compound	space group	experiment	method	result
iron(III) selenide (Fe2Se3)	R-3	-	PBEsol+DMFT	coefficient of the T-linear term in the electronic heat capacity 34.520 mJ/(mol K²)
Ir5RuCr2	Amm2	-	r2SCAN meta-GGA	energy above the hull (EAH) 26 meV atom⁻¹; cohesive energy per atom 6.30 eV atom⁻¹; DOS at the Fermi level 0.73 per eV per atom; bare Sommerfeld coefficient 13.84 mJ/(mol K²); ρ_calc 17.78 g/cm^3; spin-orbit-corrected formation energy per atom -0.196 eV atom⁻¹
GaRbH2	Pnma	-	r2SCAN meta-GGA	vibrational entropy S_vib at T = 50 K 18.8 J/(mol K); vibrational entropy S_vib at T = 100 K 43.2 J/(mol K); vibrational entropy S_vib at T = 200 K 76.8 J/(mol K); vibrational entropy S_vib at T = 298 K 101.2 J/(mol K); vibrational entropy S_vib at T = 600 K 153.6 J/(mol K); vibrational entropy S_vib at T = 1000 K 198.4 J/(mol K)
B4AsP3	Cm	-	r2SCAN meta-GGA	mean coefficient of linear thermal expansion at room temperature 3.036 10⁻⁶/K; average Grüneisen parameter at room temperature 0.717; isobaric heat capacity C_p at room temperature 121.52 J/(mol K); entropy S at T = 298.15 K 88.64 J/(mol K)
ZnO	R3m	ZnO (zincite, P63mc): standard entropy 43.64 J/(mol K) (298 K)	r2SCAN meta-GGA	vibrational entropy S_vib at T = 50 K 3.6 J/(mol K); vibrational entropy S_vib at T = 100 K 12.4 J/(mol K); vibrational entropy S_vib at T = 200 K 29.6 J/(mol K); vibrational entropy S_vib at T = 298 K 44.2 J/(mol K); vibrational entropy S_vib at T = 600 K 74.8 J/(mol K); vibrational entropy S_vib at T = 1000 K 99.4 J/(mol K)
Ca3Ag	Pnma	-	r2SCAN meta-GGA	energy above the hull (EAH) 0.0 meV atom⁻¹; cohesive energy per atom 2.46 eV atom⁻¹; DOS at the Fermi level 0.91 per eV per atom; bare Sommerfeld coefficient 8.56 mJ/(mol K²); ρ_calc 2.75 g/cm^3
Pd2PtBi2	R-3m	-	r2SCAN meta-GGA	energy above the hull (EAH) 63 meV atom⁻¹; cohesive energy per atom 3.90 eV atom⁻¹; DOS at the Fermi level 0.42 per eV per atom; bare Sommerfeld coefficient 5.00 mJ/(mol K²); ρ_calc 12.91 g/cm^3; spin-orbit-corrected formation energy per atom -0.118 eV atom⁻¹
Nb4CS5	C2/m	-	r2SCAN meta-GGA	energy above the hull (EAH) 57 meV atom⁻¹; cohesive energy per atom 5.96 eV atom⁻¹; DOS at the Fermi level 0.20 per eV per atom; bare Sommerfeld coefficient 4.7 mJ/(mol K²); ρ_calc 5.19 g/cm^3
IrZrSc2	Pnma	-	r2SCAN meta-GGA	energy above the hull (EAH) 78 meV atom⁻¹; cohesive energy per atom 5.81 eV atom⁻¹; DOS at the Fermi level 1.05 per eV per atom; bare Sommerfeld coefficient 9.96 mJ/(mol K²); ρ_calc 7.16 g/cm^3; spin-orbit-corrected formation energy per atom -0.592 eV atom⁻¹
LiErPdSn	F-43m	-	a learned potential, quasi-harmonic to first order, at constant pressure, on a structure that the potential relaxed and DFT didn't	heat capacity at constant pressure at 300 K by a learned potential 94.8 J/(mol K)
Cu5Ni6Ir	Immm	-	PBEsol+DMFT	coefficient of the T-linear term in the electronic heat capacity 71.34 mJ/(mol K²)
Pu2RbCl5	I4/mcm	-	r2SCAN+rVV10	energy above the hull (EAH) 0.0 meV atom⁻¹; cohesive energy per atom 4.19 eV atom⁻¹; DOS at the Fermi level 0.34 per eV per atom; bare Sommerfeld coefficient 6.48 mJ/(mol K²); ρ_calc 5.91 g/cm^3; spin-orbit-corrected formation energy per atom -2.280 eV atom⁻¹
Ga8Cu4Dy	I4/mmm	-	r2SCAN, harmonic, at constant volume	constant-volume heat capacity at 298 K (r2SCAN, harmonic approximation) 312 J/(mol K)
Al5Hf3	Pmmm	-	r2SCAN meta-GGA	energy above the hull (EAH) 70 meV atom⁻¹; cohesive energy per atom 5.06 eV atom⁻¹; DOS at the Fermi level 0.42 per eV per atom; bare Sommerfeld coefficient 8.00 mJ/(mol K²); ρ_calc 7.81 g/cm^3; spin-orbit-corrected formation energy per atom -0.434 eV atom⁻¹
Al2Sr3Si3O12	Ia-3d	-	r2SCAN, harmonic, at constant volume	constant-volume heat capacity at 298 K (r2SCAN, harmonic approximation) 338 J/(mol K)
BiInNbO6	P42nm	-	r2SCAN meta-GGA	energy above the hull (EAH) 101 meV atom⁻¹; cohesive energy per atom 5.08 eV atom⁻¹; DOS at the Fermi level 0.18 per eV per atom; bare Sommerfeld coefficient 3.78 mJ/(mol K²); ρ_calc 7.14 g/cm^3; spin-orbit-corrected formation energy per atom -1.894 eV atom⁻¹
copper bismuth oxide (Bi2CuO4)	P4/ncc	-	r2SCAN meta-GGA	vibrational entropy S_vib at T = 50 K 22.4 J/(mol K); vibrational entropy S_vib at T = 100 K 58.8 J/(mol K); vibrational entropy S_vib at T = 200 K 126.0 J/(mol K); vibrational entropy S_vib at T = 298 K 179.9 J/(mol K); vibrational entropy S_vib at T = 600 K 289.8 J/(mol K); vibrational entropy S_vib at T = 1000 K 375.9 J/(mol K)
ErAgGe	P-62m	-	r2SCAN meta-GGA	energy above the hull (EAH) 0.0 meV atom⁻¹; DOS at the Fermi level 0.10 per eV per atom; bare Sommerfeld coefficient 0.69 mJ/(mol K²); ρ_calc 9.60 g/cm^3
barium iron niobate (Ba2FeNbO6)	Fm-3m	-	r2SCAN+U	vibrational entropy S_vib at T = 50 K 14 J/(mol K); vibrational entropy S_vib at T = 100 K 58 J/(mol K); vibrational entropy S_vib at T = 200 K 151 J/(mol K); vibrational entropy S_vib at T = 298 K 227 J/(mol K); vibrational entropy S_vib at T = 600 K 383 J/(mol K); vibrational entropy S_vib at T = 1000 K 506 J/(mol K)
α-manganese bismuth (MnBi)	-	-	r2SCAN meta-GGA	vibrational entropy S_vib at T = 50 K 16.2 J/(mol K); vibrational entropy S_vib at T = 100 K 39.0 J/(mol K); vibrational entropy S_vib at T = 200 K 69.4 J/(mol K); vibrational entropy S_vib at T = 298 K 88.6 J/(mol K); vibrational entropy S_vib at T = 600 K 122.8 J/(mol K); vibrational entropy S_vib at T = 1000 K 148.2 J/(mol K)
Ni9Hf2Mg	P4/mmm	-	r2SCAN meta-GGA	energy above the hull (EAH) 38 meV atom⁻¹; cohesive energy per atom 5.03 eV atom⁻¹; DOS at the Fermi level 0.39 per eV per atom; bare Sommerfeld coefficient 10.9 mJ/(mol K²); ρ_calc 10.24 g/cm^3; spin-orbit-corrected formation energy per atom -0.342 eV atom⁻¹
V12Co3Ni	Pmmm	-	r2SCAN meta-GGA	energy above the hull (EAH) 2 meV atom⁻¹; cohesive energy per atom 4.84 eV atom⁻¹; DOS at the Fermi level 0.72 per eV per atom; bare Sommerfeld coefficient 27.2 mJ/(mol K²); ρ_calc 7.13 g/cm^3
ScV5Ru6	Cmmm	-	r2SCAN meta-GGA	energy above the hull (EAH) 29 meV atom⁻¹; cohesive energy per atom 5.79 eV atom⁻¹; DOS at the Fermi level 0.63 per eV per atom; bare Sommerfeld coefficient 17.8 mJ/(mol K²); ρ_calc 9.02 g/cm^3
Ir2CoMgB	P4/mmm	-	PBEsol+DMFT	coefficient of the T-linear term in the electronic heat capacity 15.325 mJ/(mol K²)